Calculations on orthorhombic Li2SiTe3 (space group #36) with r2SCAN+rVV10 yield a hull distance of 32 meV/atom, an atomisation energy per atom of 3.20 eV atom⁻¹, a volumetric mass density of 4.01 g/cm3 and a formation energy with SOC of -0.603 eV atom⁻¹.
With DFT-r2SCAN, we obtain for CaInGaO4 (space group Cmcm) a hull distance of 95 meV/atom, an atomisation energy per atom of 4.94 eV atom⁻¹ and a volumetric mass density of 4.97 g/cm3.
With r2SCAN+rVV10, we obtain for monoclinic ZnSn2F6 (space group #12) a hull distance of 104 meV/atom, an atomisation energy per atom of 3.95 eV atom⁻¹, a volumetric mass density of 5.37 g/cm3 and a formation energy with SOC of -2.391 eV atom⁻¹.
Calculations on monoclinic ZnNiPuO6 (space group #15) with r2SCAN+U yield a hull distance of 217 meV/atom and a volumetric mass density of 7.62 g/cm3.
Calculations on monoclinic Cs3UI2Cl6 (space group #12) with r2SCAN+U yield a hull distance of 98 meV/atom and a volumetric mass density of 3.47 g/cm3.
With r2SCAN+rVV10, we obtain for triclinic C15H15AsMoO3Si (space group #2) a hull distance of 317 meV/atom, an atomisation energy per atom of 4.98 eV atom⁻¹ and a volumetric mass density of 1.90 g/cm3.
With DFT-r2SCAN, we obtain for CsGd2F7 (space group Cmmm) a hull distance of 27 meV/atom, an atomisation energy per atom of 5.60 eV atom⁻¹ and a volumetric mass density of 5.17 g/cm3.
With r2SCAN+rVV10, we obtain for tetragonal Li2BaBr4 (space group #122) a hull distance of 54 meV/atom, an atomisation energy per atom of 3.66 eV atom⁻¹ and a volumetric mass density of 3.78 g/cm3.
With r2SCAN+rVV10, we obtain for orthorhombic C6H14Ge3N2O6 (space group #18) a hull distance of 62 meV/atom, an atomisation energy per atom of 4.47 eV atom⁻¹ and a volumetric mass density of 2.49 g/cm3.
With DFT-r2SCAN, we obtain for rhombohedral Gd3YO6 (space group #148) a hull distance of 15 meV/atom, an atomisation energy per atom of 7.07 eV atom⁻¹ and a volumetric mass density of 7.00 g/cm3.
Calculations on orthorhombic GaCrTe3 (space group #62) with r2SCAN+rVV10 yield a hull distance of 0.0 meV/atom, an atomisation energy per atom of 3.28 eV atom⁻¹, a volumetric mass density of 5.67 g/cm3 and a formation energy with SOC of -0.412 eV atom⁻¹.
With r2SCAN+U, we obtain for monoclinic Sr4ScMoO8 (space group #10) a hull distance of 7 meV/atom and a volumetric mass density of 5.09 g/cm3.